Calculated properties

Task: estimate the MACE-MPA-0 (machine-learned potential) result for Sn2SiGeO8 in P1.
Answer: unit cell volume (12 atoms) 223.8 Å³

Task: estimate the r2SCAN result for ordered In0.4Al0.6N in C2.
Answer: unit cell volume (20 atoms) 244.5 Å³ and volume per atom 12.23 Å³

Q: What does PET-OMat-S (machine-learned potential) give for ordered ZnS0.25Se0.75 in P3m1?
A: The unit cell volume is 182.1 Å³ and the number of atoms in the cell is 8.

Q: What does PBEsol give for AlB2P2Sb in P3m1?
A: The unit cell volume (Z = 1) is 99.52 Å³.